Simulation summary

Task: estimate the HSE result for K2AgAlAs2 (potassium silver aluminum arsenide) [Cmce, No. 64].
Answer: ΔHf -0.5 eV per atom

Task: estimate the r²SCAN+U result for Mn3Cr2VP6O24 [P1, No. 1].
Answer: ΔHf -2.3 eV per atom

Q: What does r²SCAN give for quaternary Heusler CoFeMnGe?
A: The ΔHf is -0.1 eV per atom.

Q: What does optPBE-vdW give for LiSnP (lithium tin phosphide) [P6_3mc, No. 186]?
A: The ΔHf is -0.1 eV per atom.